Computed values

At the r2SCAN level, Pd5B [Cm] shows a nearest neighbours (Pd–B) of 2.13 Å and a nearest neighbours (Pd–Pd) of 2.74 Å.
According to r2SCAN+SOC, Br5CaCs2Li [Cmc21] has a valence spin splitting of 0.00 meV and a conduction spin splitting of 0.00 meV.
At the r2SCAN level, F6SbSc [Pna21] shows a density of 3.71 g/cm³, an energy above competing phases of 14 meV/atom and a cohesive energy of 4.84 eV/atom.
According to rMS-RPBEl, AgPdTa [I4mm] has a volume of 16.3 Å³/atom.
At the r2SCAN level, As2PSSc4 [P2/m] shows a mean Bader charge (Sc) of 1.69 e, a mean Bader charge (As) of -1.71 e, a mean Bader charge (P) of -1.82 e and a mean Bader charge (S) of -1.50 e.
According to r2SCAN, K3CmF8 [I4/mmm] has a mean Bader basin volume (K) of 18.7 Å³, a mean Bader basin volume (Cm) of 13.8 Å³ and a mean Bader basin volume (F) of 15.5 Å³.
At the r2SCAN level, In2PdTi [P4/mmm] shows a resistivity times mean free path along worst axis of 17.8 ×10⁻¹⁶ Ω m².
At the r2SCAN level, AgAlZn3 [Cm] shows an electrons per atom (filled shells, Ag 4d) of 9.8, a band centre from the Fermi level (filled shells, Ag 4d) of -5.73 eV, an electrons per atom (filled shells, Zn 3d) of 10, a band centre from the Fermi level (filled shells, Zn 3d) of -8.00 eV, an electrons per atom (filled shells, Al 3p) of 3.1 and a band centre from the Fermi level (filled shells, Al 3p) of -4.30 eV.
At the r2SCAN level, Na2Sr2Zn [I4/mmm] shows a field gradient Vzz (Na) of -0.17 ×10²¹ V/m², a field gradient's asymmetry (Na) of 0.00, a quadrupole coupling size (Na) of 0.420 MHz, a highest NQR line (Na) of 0.210 MHz, a field gradient Vzz (Sr) of 1.71 ×10²¹ V/m² and a field gradient's asymmetry (Sr) of 0.00.
According to PBEsol, CuIn4Ni [P4/mmm] (on the lattice of NiAgIn4) has a resistivity from phonons at 300 K (in the basal plane) of 6.787 μΩ cm, a resistivity from phonons at 300 K (along c) of 7.926 μΩ cm, an electron-phonon coupling constant λ of 0.324 and an electrons' mean free path at 300 K of 14.94 nm.
According to r2SCAN, AsMnRu [Pnma] has a states at the Fermi level per eV per atom of its element (Mn 3d) of 0.099, a states at the Fermi level per eV per atom of its element (Ru 4d) of 0.17, a states at the Fermi level per eV per atom of its element (As 4s) of 0.009 and a states at the Fermi level per eV per atom of its element (As 4p) of 0.057.
At the r2SCAN+SOC level, Ca2CdAs2 [Cmc21] shows a undoped Seebeck coefficient (900 K) of -248 μV/K.
According to r2SCAN, CoH6Lu [R-3m] (remark: without LO-TO splitting) has a top optical phonon of 2081 cm-1.
At the r2SCAN level, Cu9GeZn2 [P4/mmm] (remark: metallic, and in good metals electrons carry most of the heat) shows a bulk over shear modulus of 2.93, a longitudinal sound speed of 4.92 km/s, a transverse sound speed of 2.38 km/s, a mean sound speed of 2.68 km/s, a Debye temperature of 347 K and a minimum lattice thermal conductivity of 1.0 W/(m K).
According to r2SCAN+U, Co5MgO28P8 [P1] has a field gradient Vzz (Mg) of 1.71 ×10²¹ V/m², a field gradient's asymmetry (Mg) of 0.81, a quadrupole coupling size (Mg) of 8.21 MHz and a highest NQR line (Mg) of 2.24 MHz.
According to r2SCAN, C13H15NO3 [Cc] has a r2SCAN gap without the coupling of 3.94 eV.
According to r2SCAN+D3(BJ), CdAt2 [P42/nmc] has a volume of 44.2 Å³/atom.
According to r2SCAN, AsCuZr2 [Amm2] has a colour CIELAB (L*) of 73, a colour CIELAB (a*) of 0.00, a colour CIELAB (b*) of -1 and a colour CIELAB (C*) of 1.
According to r2SCAN, Ge2RhRuSr2 [P-4m2] has a field gradient Vzz (Sr) of -1.24 ×10²¹ V/m², a field gradient's asymmetry (Sr) of 0.14, a quadrupole coupling size (Sr) of 9.16 MHz, a highest NQR line (Sr) of 1.52 MHz, a field gradient Vzz (Ru) of 1.89 ×10²¹ V/m² and a field gradient's asymmetry (Ru) of 0.00.
At the r2SCAN level, Fe3MnNiPt [Pmm2] (at 2.5 GPa) shows a density of states within about 0.2 eV of the Fermi level of 0.442 states/eV per atom, a spin polarisation near the Fermi level of -36.48 % and a largest spin moment on one atom of 3.595 μB.
According to r2SCAN, a (210) slab of cubic ClCsO4 has a surface energy of 0.12 J/m2.
According to LDA, Al2TaZn [I4/mmm] has a density of states within about 0.2 eV of the Fermi level of 0.411 states/eV per atom and a mean Fermi velocity of 4.693 10⁵ m/s.
According to r2SCAN, Ag2PdPt3S8 [P2/m] has an electrons per atom (filled shells, S 3p) of 4.5 and a band centre from the valence band top (filled shells, S 3p) of -3.75 eV.
According to r2SCAN-L, C6Ti5Zr [C2/m] has a density of states within about 0.4 eV of the Fermi level of 0.153 states/eV per atom.
According to r2SCAN, CeIr3 [R-3m] has an interband ε2 (3 eV) of 21 and an interband ε2 (5 eV) of 9.4.
At the r2SCAN with HSE06 band edges level, substitutional N on the O site in CaO6Si2Zn clinopyroxene (site 8f at 0.15 0.02 0.01, in the growth that favours it most) shows a formation energy with Fermi level in mid gap of 1.49 eV.
According to r2SCAN, Rb2K3RuO6 [C2/m] has an electron density of states mass of 8.3 m_e, an effective density of conduction states at 300 K of 6e+20 per cm³, a distance to the next conduction band of its spin of 0.01 eV, a hole mass of 11 m_e, a hole density of states mass of 13 m_e and an effective density of valence states at 300 K of 1.1e+21 per cm³.
According to r2SCAN, AmCu3S3 [P-31m] has an electrons per atom (filled shells, Cu 3d) of 9.7, a band centre from the Fermi level (filled shells, Cu 3d) of -2.42 eV, an electrons per atom (filled shells, Am 6d) of 2.1, an electrons per atom (filled shells, Am 5f) of 6.6, a band centre from the Fermi level (filled shells, Am 5f) of -0.66 eV and an electrons per atom (filled shells, S 3p) of 4.7.
At the r2SCAN level, SrPt2GeSi [P4/nmm] shows a width of hyperbolic range of 0.00 eV and a mean interband ε2 from 800 to 2500 nm of 35.
According to r2SCAN+rVV10, HfTe3 [P21/m] has a resistivity times mean free path along worst axis of 321 ×10⁻¹⁶ Ω m².
According to r2SCAN+SOC, Cu5ScY4 [P4/mmm] (remark: doubtful: it includes the strain energy of another functional's geometry) has an energy of formation of -0.24 eV/atom.
According to r2SCAN, Ca4Ga2In [R-3m] has an interband ε2 (3 eV) of 6.5 and an interband ε2 (5 eV) of 4.2.